According to r²SCAN, alpha-PbO2-type GeO2 (Pbcn) has a minimum optical phonon frequency ω_min at the Γ point (imaginary modes negative) of 199.3 cm^-1.

According to HSE, In2Al2PAs3 (P3m1, No. 156) (+2.4% biaxial strain in (10-10), no Poisson relaxation) has a minimum optical phonon frequency ω_min at the Γ point (imaginary modes negative) of 45.43 cm^-1.

According to PET-OMAD-S+D3(BJ) (machine-learned potential), As4S5 (P21, No. 4) (in the P4S5 lattice) has a minimum optical phonon frequency ω_min at the Γ point (imaginary modes negative) of 36.84 cm^-1.

According to PET-OMat-S (machine-learned potential), Al6AsSb5 (Pmm2) has a minimum optical phonon frequency ω_min at the Γ point (imaginary modes negative) of 48.46 cm^-1.

At the HSE level, CaB2ZrS3O3 (P1, No. 1) shows a minimum optical phonon frequency ω_min at the Γ point (imaginary modes negative) of 94.89 cm^-1.

According to HSE, Hf2NiSn3 (R-3m, No. 166) (in the Hf2NiAl3 lattice) has a minimum optical phonon frequency ω_min at the Γ point (imaginary modes negative) of -41.77 cm^-1.

According to r²SCAN, Sc2InC (R3m, No. 160) has a minimum optical phonon frequency ω_min at the Γ point (imaginary modes negative) of 75.86 cm^-1.

According to optB88-vdW, NiAs-type AlAs (P63/mmc) (+2.4% biaxial strain in the (0001) plane) has a minimum optical phonon frequency ω_min at the Γ point (imaginary modes negative) of 96.95 cm^-1.

According to PET-OMAD-S (machine-learned potential), Pd2Cu2InSn (I4mm, No. 107) (+0.8% (110) biaxial strain) has a minimum optical phonon frequency ω_min at the Γ point (imaginary modes negative) of 71.00 cm^-1.

According to PET-OMat-S (machine-learned potential), Hf2W3CN4 (P3m1, No. 156) has a minimum optical phonon frequency ω_min at the Γ point (imaginary modes negative) of 64.45 cm^-1.

According to rev-vdW-DF2, SnO (Pmn21, No. 31) has a minimum optical phonon frequency ω_min at the Γ point (imaginary modes negative) of 95.38 cm^-1, an average lattice thermal conductivity at room temperature of 10.21 W m⁻¹ K⁻¹ and a direction-averaged lattice contribution to the thermal conductivity at room temperature with every element isotopically pure of 10.44 W m⁻¹ K⁻¹.

At the GGA-PBEsol level, RuIn3 (P42/mnm) (+2% biaxial strain in the (110) plane) shows a minimum optical phonon frequency ω_min at the Γ point (imaginary modes negative) of 44.88 cm^-1.